Calculated properties

When the platinum nickel silicide PtNiSi2 (Pmc2_1, no. 26) is calculated with DFT (PBE), the cell volume V is 110.1 Å³ and the number of formula units Z is 2.
We ran DFT (PBE) on GeSi5 (P3m1) and found that its unit-cell volume (6 atoms) is 126.1 Å³.